Simulation summary

According to HSE06 hybrid DFT, K2In2SnO6 (space group C2/m) has a calculated least direct gap of 3.97 eV, a density of 5.08 g/cm³ and an energy above competing phases of -8 meV/atom.

At the HSE06 hybrid DFT level, PbBaBr3Cl (space group Pmn21) shows a calculated least direct gap of 4.33 eV and a calculated band gap with spin-orbit coupling of 3.58 eV.

At the r2SCAN meta-GGA level, Cr2La2O3Se2 (space group I4/mmm) shows a calculated least direct gap of 0.10 eV.

At the HSE06 hybrid DFT level, CuBaSbSe3 (space group Cmcm) shows a calculated least direct gap of 1.31 eV and a density of 5.95 g/cm³.

According to HSE06 hybrid DFT, ZrCu2Na2S4 (space group C2/m) has a calculated least direct gap of 0.84 eV, a density of 3.88 g/cm³ and an energy above competing phases of 0 meV/atom.

At the HSE06 hybrid DFT level, AuNa2As (space group P41) shows a calculated least direct gap of 1.59 eV.

At the r²SCAN+rVV10 level, Sr3O2I2 (space group C2/m) shows a calculated least direct gap of 3.30 eV.

At the r²SCAN+rVV10 level, UPaO4Cl2 (space group P-1) shows a calculated least direct gap of 1.20 eV.